First-principles data

Task: estimate the r²SCAN+rVV10 result for C13H11ClN2O2 (space group P2_1, No. 4).
Answer: n(C 2p) per atom summed over filled states 2.7, centroid of the occupied C 2p PDOS (E_VBM = 0) -5.08 eV, n(H 1s) per atom summed over filled states 0.7, centroid of the occupied H 1s PDOS (E_VBM = 0) -5.40 eV, n(O 2p) per atom summed over filled states 4.3 and centroid of the occupied O 2p PDOS (E_VBM = 0) -4.13 eV